1. BaFeCr2O8 in C2/m: r2SCAN+U magnetic moment 0.3 μB per atom
2. FeCo2 in P4/mmm: r2SCAN elastic constant (C11) 300 GPa, elastic constant (C12) 150 GPa, elastic constant (C13) 150 GPa, elastic constant (C33) 301 GPa, elastic constant (C44) 152 GPa, elastic constant (C66) 151 GPa
3. MgVSi2O6 in C2/c: r2SCAN+U elastic constant (C11) 213 GPa, elastic constant (C12) 104 GPa, elastic constant (C13) 88.8 GPa, elastic constant (C22) 171 GPa, elastic constant (C23) 71.4 GPa, elastic constant (C33) 224 GPa
4. CsRb2HTe in P4/mmm: r2SCAN+rVV10 shifted to the HSE06 gap onset of direct absorption at 1 per μm 3.28 eV, computed onset above band gap 0.19 eV, onset of direct absorption at 10 per μm 3.57 eV, direct absorption at 589 nm 0.00 per μm, efficiency of an ideal solar cell 0.5 μm thick by direct absorption 2.2 %
5. YLuLa6O2 in Pmma, 2:2 superlattice: r2SCAN density 6.760 g/cm³, mean distance to the nearest neighbour 2.799 Å, lattice constant a 7.325 Å, lattice constant b 5.174 Å, lattice constant c 14.64 Å, mean distance from Lu to its 12 nearest neighbours 3.653 Å
6. ordered In0.5GaAl0.5O3 in C2/c, electrons in the conduction band: HSE06+SOC highest power factor over relaxation time (300 K) 2.3 ×10¹⁰ W/(m K² s), highest power factor over relaxation time (600 K) 6.2 ×10¹⁰ W/(m K² s), highest power factor over relaxation time (900 K) 11 ×10¹⁰ W/(m K² s)
7. Ge (110) (Fd-3m) grown on B (11-20) (R-3m): r2SCAN+rVV10 work of separation 2.37 J/m², shortest distance across 1.99 Å, interface dipole 0.463 eV
8. Ag2OsBr6 in R-3: r2SCAN+rVV10 hole mass (in the ab plane) 4.0 m_e, hole mass (along c) 4.2 m_e
9. Ni0.75Mg1.25V2O7 in P21/c, random alloy: r2SCAN+U density 3.76 g/cm³, volume above Vegard's law -0.1 %
10. G-phase Nb6Fe16Si7: r2SCAN (remark: metallic, and in good metals electrons carry most of the heat) bulk over shear modulus 2.07, longitudinal sound speed 6.33 km/s, transverse sound speed 3.43 km/s, mean sound speed 3.83 km/s, Debye temperature 489 K, minimum lattice thermal conductivity 1.3 W/(m K)
11. FePd7 in Fm-3m: LDA longitudinal speed of sound in a polycrystal 5.199 km/s, transverse speed of sound in a polycrystal 2.491 km/s, elastic Debye temperature 346.9 K
12. WNi7 in Fm-3m: HSE06 computed band gap 0.0 eV
13. BeS in P42/mnm, ε_biax = +4.5% in the (001) plane: r2SCAN lowest optical phonon at the zone centre (negative if imaginary) 97.44 cm⁻¹, mean lattice thermal conductivity at 300 K 39.12 W/(m K), lattice thermal conductivity across the c axis at 300 K 30.26 W/(m K), lattice thermal conductivity along the c axis at 300 K 56.84 W/(m K), mean lattice thermal conductivity at 300 K with a single isotope of each element 40.28 W/(m K)
14. Cs2RbF3 in Immm: r2SCAN shifted to the HSE06 gap refractive index at long wavelengths 1.50, electronic permittivity 2.24, refractive index at 589 nm 1.51, birefringence at long wavelengths 0.001, birefringence at 589 nm 0.001, Abbe number 79
15. C16H24N2NiO10S2 in P-1: r2SCAN+rVV10 quadrupole coupling size (Ni) 6.50 MHz, highest NQR line (Ni) 3.27 MHz, field gradient Vzz (S) -22.0 ×10²¹ V/m², field gradient's asymmetry (S) 0.83, quadrupole coupling size (S) 36.9 MHz, highest NQR line (S) 20.4 MHz
16. Ca2Pb4Se3S3 in P2/m: HLE17 (remark: doubtful) electron effective mass 0.30 electron masses
17. Tb2O2S in P-3m1, electrons: r2SCAN+SOC highest power factor over relaxation time (300 K) 6.6 ×10¹⁰ W/(m K² s), highest power factor over relaxation time (600 K) 18 ×10¹⁰ W/(m K² s), highest power factor over relaxation time (900 K) 35 ×10¹⁰ W/(m K² s)
18. Rb2MnZrSe4 in Fddd: r2SCAN+rVV10 magnetic moment 0.0 μB per atom
19. SrHg2In2 in I4/mmm: r2SCAN plasma energy 5.8 eV, root mean square Fermi speed 0.98 ×10⁶ m/s, states of both spins at Fermi level 0.37 per eV per atom, electron phonon coupling lambda 0.61, transport electron phonon coupling 0.59, phonon energy below which half of the transport coupling lies 4.4 meV
20. C10H8N2O2S in P-1: r2SCAN+rVV10 energy above hull 334 meV/atom, cohesive energy 5.02 eV/atom, density 1.59 g/cm³
21. ordered Zr0.5Ti0.5Sb0.5P0.5 in P-3m1: r2SCAN states at the Fermi level 0.30 per eV per atom
22. NiInSn3 in C2/m: r2SCAN mean Bader charge (Ni) -0.59 e, mean Bader charge (In) 0.26 e, mean Bader charge (Sn) 0.11 e
23. CrAsO4 in Pnma, 1s core orbital of oxygen, reference: IrO2, in space group 136: r2SCAN binding energy from the valence band top 529.91 eV, binding energy shift -0.09 eV, initial state part of the shift -1.80 eV, screening part of the shift 1.71 eV
24. YTaO2(TeO3)2 in Cmce: r2SCAN mean Bader charge (Y) 2.33 e, mean Bader charge (Ta) 3.04 e, mean Bader charge (Te) 2.42 e, mean Bader charge (O) -1.28 e